DFT results

- CuZnGe3P5 (P1): r²SCAN+rVV10 magnetic moment 0.00 μB/formula unit
- C15 GdFe₂: r²SCAN0 net moment 3.2 μB/formula unit
- CsNiPb₄ (I4/mcm, No. 140): r²SCAN magnetic moment 0.00 μB/formula unit
- FrWCl₆ (C2/c, No. 15): r²SCAN+U+rVV10 net moment 0.00 μB/formula unit
- Sr₄Ta₃O₁₀ (I4/mmm, No. 139): r²SCAN+rVV10 net moment m per formula unit 0.00 μB
- TiTa₃C (P4/nmm, No. 129): r²SCAN net moment per formula unit 0.00 μB
- PdNi₂ (P6₃/mmc, No. 194): PBE (remark: another spin order may be lower) total magnetic moment per formula unit 1.71 μB
- Mn₃Sn (Pm3̄n, No. 223): LDA (remark: not the ground state) net moment 2.62 μB/formula unit